Computed values

compound & symmetry & functional & result \\
\hline
GeO$_{8}$TiZr$_{2}$ & I$\bar{4}$, no. 82 & r2SCAN+rVV10 & cell volume (Z = 2) 253.0 Å³ \\
sodium barium phosphide (Na$_{4}$BaP$_{2}$) & R$\bar{3}$m, no. 166 & DFT-r2SCAN & cell volume (hexagonal axes) 531.7 Å³; number of atoms in the cell 21 \\
magnesium zinc oxide (MgZn$_{3}$O$_{4}$) & Pm, no. 6 & rigid-ion Morse (force field) & cell volume 93.89 Å³; number of formula units Z 1; volume per atom 11.74 Å³ \\
Mn-Co-Al compound MnCo$_{3}$Al$_{2}$ & P$\bar{3}$m1, no. 164 & DFT-r2SCAN & cell volume (12 atoms) 137.0 Å³; volume per atom 11.42 Å³ \\
cobalt iridium germanide (Co$_{3}$IrGe$_{4}$) & Pm, no. 6 & DFT-HSE06 & cell volume (Z = 1) 106.0 Å³ \\
copper zirconium arsenide (Cu$_{2}$ZrAs$_{2}$) & P$\bar{3}$m1, no. 164 & DFT-PBEsol & cell volume (Z = 1) 83.86 Å³ \\
Ta-Al compound Ta$_{3}$Al & Cmcm, no. 63 & r2SCAN+rVV10 & cell volume 275.2 Å³; number of formula units Z 4 \\
AlAs$_{3}$Ga$_{3}$P & Amm2, no. 38 & DFT-PBEsol & cell volume 352.8 Å³; number of formula units Z 2 \\
Mo-Rh-Sn compound MoRh$_{6}$Sn & P4/mmm, no. 123 & DFT-PBEsol & cell volume 115.0 Å³; number of formula units Z 1 \\
strontium uranium copper sulfide (Sr$_{2}$UCu$_{2}$S$_{5}$) & C2/m, no. 12 & MACE-MPA-0 (machine-learned potential) & cell volume 438.0 Å³; number of formula units Z 2 \\
potassium indium plutonium bromide (KIn$_{2}$PuBr$_{6}$) & R3, no. 146 & r2SCAN+rVV10 & cell volume (hexagonal axes, 30 atoms) 1102 Å³ \\
scandium gallium aluminum nitride (Sc$_{3}$Ga$_{2}$Al$_{2}$N$_{7}$) & R3m, no. 160 & DFT-r2SCAN & cell volume (hexagonal axes, 42 atoms) 416.5 Å³; volume per atom 9.918 Å³ \\